Computed values

Compound; Symmetry; Theory; Result; experiment
hafnium oxide (HfO2); C2/m; r²SCAN; "energy above hull 82 meV/atom; cohesive energy 7.73 eV/atom; density 8.04 g/cm³; formation energy with spin-orbit coupling -3.716 eV/atom"; "HfO2 (monoclinic, P21/c): formation enthalpy -1144.7 kJ/mol (298 K); HfO2 (phase not stated): cohesive energy 7.815 eV per atom (heats of formation), density 10.2 g/cm³"
TaNbCu2Si4; P4mm; WC; density of states within about 0.2 eV of the Fermi level 0.179 states/eV per atom; -